DFT results

MnSbO4 (I4_1md, no. 109) was studied in r2SCAN+U, where its magnetization equals 0.71 T.